## orthorhombic BiCd2O2(AsO4) (Cmc21, orthorhombic)
GGA-PBE results
volume of the conventional unit cell: 598.4 Å³
number of atoms in the cell: 40

## monoclinic PtCuAl2 (Cm, monoclinic)
SevenNet-0 (machine-learned potential) results
volume of the conventional unit cell (Z = 2): 114.6 Å³
volume per atom: 14.32 Å³